RuP3O9 (space group P21/c); DFT (r2SCAN); magnetisation 0.059 T
Ca3AlAs3 (space group Cmce); r2SCAN+rVV10; electron mass (along b) 0.49 m_e; electron mass (along c) 0.52 m_e; electron mass (along a) 0.77 m_e
Cu2Au2Ag (space group C2/c), -0.75% biaxial strain in the (001) plane; DFT (PBEsol); lowest optical phonon at the zone centre (negative if imaginary) 35.89 cm⁻¹
SrAu2SiS3Se (space group P1); rev-vdW-DF2; calculated band gap 0.71 eV
ullmannite-type IrSbSe, Br_Se center, in the growth that favours it most; r2SCAN with HSE06 band edges (remark: further charges may be stable); formation energy with Fermi level at valence band top (charge +1) 0.38 eV; formation energy with Fermi level at valence band top (charge 0) 2.24 eV
Ta(110)/orthorhombic BaTiO3(010) stack; r2SCAN+rVV10; shortest distance across 2.08 Å; interface dipole 1.38 eV
Ba3InSe4Br (space group I4/mcm), Mg_In center; hybrid DFT (HSE06); transition level above valence band (+1/-1) 0.76 eV; transition level below conduction band (+1/-1) 2.39 eV
CaCoIn2 (space group Cmcm); DFT (PBEsol); density of states within about 0.2 eV of the Fermi level 0.797 states/eV per atom
C6H12N10O3 (space group P-1); r2SCAN+rVV10; electron effective mass 11.00 electron masses
Ag2GaCrO4 (space group P-3m1); r2SCAN+U; distance to the next valence band of its spin 0.00 eV
Ga4Te3Se (space group P3m1); DFT (LDA); volume 27.5 Å³ per atom
AgMnIO6 (space group P312); DFT (r2SCAN); electron effective mass 0.90 electron masses
CsTlPb (space group Imma); DFT (r2SCAN); bulk modulus 20 GPa
amorphous O66.67Sn33.33, V_Sn center, mean over sites; hybrid DFT (HSE06) (remark: this method failed its lab check; a learned potential made the glass); transition level above valence band (-3/-4) 2.08 eV; transition level below conduction band (-3/-4) 0.23 eV
K3TaTe3S (space group R3m); r2SCAN+rVV10; nearest neighbours (Ta–S) 2.23 Å; nearest neighbours (Ta–Te) 2.64 Å; nearest neighbours (K–S) 3.12 Å
CaY2S3 (space group Immm); DFT (r2SCAN); wavelength (dip in reflectance) 440 nm; reflectance (dip in reflectance) 4 %
PtNi5 (space group P-6m2), -1.5% biaxial strain in the (0001) plane; DFT (PBEsol); lattice constant a 2.527 Å; lattice constant c 12.27 Å; density 11.96 g/cm³; mean distance to the nearest neighbour 2.454 Å; shortest distance from Pt to its first shell of neighbours 2.527 Å; longest distance from Pt to its first shell of neighbours 2.656 Å
YPd2CuAl4 (space group R-3m); DFT (r2SCAN); formation energy -0.65 eV per atom
PdIn2 (space group Fm-3m); DFT (r2SCAN); volume 21.8 Å³ per atom
P in place of Sb at the interface of InAs on GaSb(001), 0.66×10¹⁴ per cm²; DFT (r2SCAN); segregation energy (from the interior of GaSb) -0.12 eV; shift of the band offsets (InAs less GaSb) 0.01 eV
La2ZnNiO6 (space group C2/m); r2SCAN+U (remark: has imaginary modes); most imaginary phonon frequency -17 cm-1; highest phonon frequency 678 cm-1
TeI2 (space group P4_2/mnm); r2SCAN+rVV10; density 4.36 g/cm³; energy above competing phases 143 meV/atom; cohesive energy 1.77 eV/atom
VO2F (space group Pnma), at 300 K; r2SCAN+rVV10; lattice thermal conductivity (a) 1.5 W/(m K); lattice thermal conductivity (b) 9.7 W/(m K); lattice thermal conductivity (c) 3.0 W/(m K)
La2Zr2O7 (space group Fd-3m), Cl_O center, site 48f at 0.42 0.12 0.12, in the growth that favours it most; r2SCAN with HSE06 band edges (remark: further charges may be stable); formation energy with Fermi level at valence band top (charge +1) -2.22 eV
Ba3Pd2Zn9 (space group Immm); DFT (r2SCAN); interband ε2 (0.5 eV) 82; interband ε2 (0.75 eV) 51; interband ε2 (1 eV) 34; interband ε2 (1.25 eV) 27; interband ε2 (1.5 eV) 22; interband ε2 (2 eV) 15
tetragonal YSi2(001)/TiW(100) [bcc (100)] stack; r2SCAN+rVV10; work of separation 3.97 J/m²; shortest distance across 2.45 Å; contact potential 0.73 eV
Sr6ZrO8 (space group Fm-3m); DFT (r2SCAN); mean Bader charge (Sr) 1.56 e; mean Bader charge (Zr) 2.58 e; mean Bader charge (O) -1.49 e
BaCaAl4O8 (space group P-31m), free holes; HSE06 + spin-orbit coupling; highest power factor over relaxation time (300 K) 13 ×10¹⁰ W/(m K² s); highest power factor over relaxation time (600 K) 21 ×10¹⁰ W/(m K² s); highest power factor over relaxation time (900 K) 22 ×10¹⁰ W/(m K² s)
CoP4O12 (space group P-1); r2SCAN+U; effective density of valence states at 300 K 2.3e+20 per cm³; distance to the next valence band of its spin 0.02 eV; distance to the valence top of the other spin 0.08 eV
amorphous Sb58Te42; r2SCAN+rVV10 (remark: a learned potential made the glass); density 6.025 g/cm³; Young's modulus 25.064 GPa; mean coordination 2.793; mean bond length 2.910 Å; formation energy 0.046 eV/atom
TaRuSb(110)/SiB3(010) stack; r2SCAN+rVV10; work of separation 3.14 J/m²; shortest distance across 2.30 Å; interface dipole -0.480 eV
CaNi3CoO8 (space group R-3m); r2SCAN+U, with independent particles; film's extinction coefficient k at 365 nm 1.46; film's refractive index n at 365 nm 2.59